Cd3BAsO3 (space group P63/mmc); PBEsol; theoretical band gap: 0.0 eV
vanadium tungsten germanide (V₆WGe) (space group Pm3̄, No. 200); HSE12; theoretical band gap: 0.0 eV
MgCu₂GeO₄ (space group I4̄, No. 82); MS2; theoretical band gap: 0.0 eV
lithium silver iridium oxide (LiAg₃Ir₂O₆) (space group C2/m, No. 12); HSE06; theoretical band gap: 0.8 eV
PtCuAl₆ intermetallic (space group P4/mmm, No. 123); HISS+SOC; theoretical band gap: 0.0 eV
calcium indium tin selenide (CaIn₄SnSe₈) (space group R3m, No. 160); HSE06; theoretical band gap: 0.0 eV
Ni2Cu2Al3 (space group I4mm); r2SCAN+rVV10; theoretical band gap: 0.0 eV
Cd₄TeSeS₂ (space group I4̄2m, No. 121); r2SCAN+rVV10; theoretical band gap: 1.1 eV
barium strontium ruthenium sulfide (Ba₂SrRuS₆) (space group I4/m, No. 87); PBEsol; theoretical band gap: 0.0 eV
CdCoS2 (space group Pna21); r2SCAN+rVV10; theoretical band gap: 1.4 eV
Pb3MgSe4 (space group R-3m), -1.5% uniaxial strain along [1-100]; HSE06; theoretical band gap: 0.6 eV
rubidium uranium vanadium oxide (RbUV₂O₈) (space group P3̄m1, No. 164); HSE06; theoretical band gap: 3.4 eV
Co2IO6 (space group P2/m); HSE06; theoretical band gap: 1.8 eV
francium iron chloride (FrFeCl₃) (space group C2/c, No. 15); HSE06; theoretical band gap: 3.6 eV
strontium calcium sulfide (SrCaS₂) (space group R3̄m, No. 166), biaxially strained by +2% in the (101̄0) plane; DD-RSH-CAM; theoretical band gap: 4.0 eV
Ga₂Al₅P₄Sb₃ (space group R3m, No. 160); HISS; theoretical band gap: 0.8 eV
CsRbBa2P2 (space group P-4m2); HSE06; theoretical band gap: 1.4 eV
vanadium tungsten oxide (VWO₅) (space group P4/n, No. 85); HSE06+D3(BJ); theoretical band gap: 3.0 eV
Pb3Cr2(PO4)4 (space group P21/c); HSE06; theoretical band gap: 4.7 eV
Ca₂Bi intermetallic (space group I4/mmm, No. 139); HSE06; theoretical band gap: 0.5 eV
Sc₆SiSe₅ (space group C2/m, No. 12); r2SCAN; theoretical band gap: 0.0 eV
YCl2 (space group P63/mmc); PBEsol; theoretical band gap: 0.0 eV
Mn₃SbTe₃ (space group P6₃/m, No. 176); HSE06; theoretical band gap: 0.0 eV
Cs3NpF6 (space group C2/m); HSE06; theoretical band gap: 2.2 eV
CsNbB₂O₆ (space group Pmn2₁, No. 31); vdW-DF3-opt2; theoretical band gap: 3.2 eV
BaCu3Te3 (space group P63/m); HSE06; theoretical band gap: 0.0 eV
Ta₆MoRh intermetallic (space group Cmmm, No. 65); HISS; theoretical band gap: 0.0 eV
francium cesium platinum hydride (FrCsPtH₂) (space group I4mm, No. 107), 3/3 superlattice; HSE06; theoretical band gap: 2.1 eV
Ta3Co7RuAl (space group P3m1); HSEsol; theoretical band gap: 0.0 eV
RbScTe4 (space group P4/nbm); r2SCANh; theoretical band gap: 0.6 eV
CdAlPS (space group R3m); HSE06; theoretical band gap: 2.8 eV
KZn4Sb3O12 (space group R3); HSE06; theoretical band gap: 3.7 eV